Computed values

[hybrid DFT (HSE06)] NaMgAs (space group No. 216): calculated direct band gap = 1.715 eV